compound; symmetry; case; theory; result
C24H24N4O4Si; P-1, #2; -; r2SCAN+rVV10; "energy above hull 201 meV/atom; cohesive energy 5.07 eV/atom; density 1.43 g/cm³"
LaAuO3; P21/m; at 600 K; r²SCAN; "lattice thermal conductivity (a) 3.8 W/(m K); lattice thermal conductivity (b) 6.6 W/(m K); lattice thermal conductivity (c) 4.9 W/(m K)"